Simulation summary

Calculations on MgNi3S4 (P-43m) (+4.5% shear strain between [001] and [110]) with PBEsol yield a softest optical mode frequency at q = 0 (negative if unstable) of 96.51 1/cm.

Calculations on FrRbTiCl6 (F-43m) with PBEsol yield a softest optical mode frequency at q = 0 (negative if unstable) of 41.27 1/cm, a one-third of the trace of the high-frequency dielectric tensor of 3.332, a long-wavelength refractive index n∞ averaged over polarisation directions of 1.825 and a birefringence Δn (ne − no) of 0.000.

Calculations on KLi2Sb (Pmmn) with PET-OMAD-S+D3(BJ) (machine-learned potential) yield a softest optical mode frequency at q = 0 (negative if unstable) of 83.08 1/cm.

Calculations on monoclinic ordered PbCdS1.5Te0.5 (Pm) with HISS yield a softest optical mode frequency at q = 0 (negative if unstable) of 26.33 1/cm.